We ran PET-OMat-S (machine-learned potential) on Heusler Co2FeSn [Fm-3m] and found that its cell volume (Z = 4) is 214.7 Å³ and its volume per atom is 13.42 Å³.

When CaPb3 [Pm-3m] is calculated with MACE-MPA-0 (machine-learned potential), the cell volume is 121.4 Å³ and the number of atoms in the cell is 4.

When Nb2O5 [I4/mmm] is calculated with MACE-MPA-0 (machine-learned potential), the cell volume is 272.2 Å³ and the number of formula units Z is 2.

When B2 AgCl is calculated with PET-OMat-S (machine-learned potential), the cell volume is 40.26 Å³ and the number of atoms in the cell is 2.

We ran DFT (PBE) on PtZnGa8 [C222] and found that its cell volume (20 atoms) is 374.1 Å³ and its volume per atom is 18.70 Å³.

We ran PET-OMat-S (machine-learned potential) on SiO2 [Cc] and found that its cell volume (Z = 8) is 377.1 Å³.

We ran DFT (r2SCAN) on Ag3Fe3Ga2O3F12 [R32] and found that its cell volume (hexagonal axes) is 926.7 Å³, its number of atoms in the cell is 69 and its volume per atom is 13.43 Å³.

We ran DFT (r2SCAN) on ScB4P5 [I-4] and found that its cell volume is 276.7 Å³ and its number of formula units Z is 2.

We ran revTPSS on Ge2SSe [P4/mmm] and found that its cell volume is 82.18 Å³ and its number of formula units Z is 1.

When LaPd2SbAs [P4/nmm] is calculated with DFT (r2SCAN), the cell volume (Z = 2) is 213.5 Å³ and the volume per atom is 21.35 Å³.

When K4Li4SeSTe2 [I4mm] is calculated with WC, the cell volume is 620.8 Å³ and the number of atoms in the cell is 24.

We ran PET-MAD-S 1.6 (machine-learned potential) on Cd3SeTe2 [P-4m2] and found that its cell volume (12 atoms) is 396.6 Å³.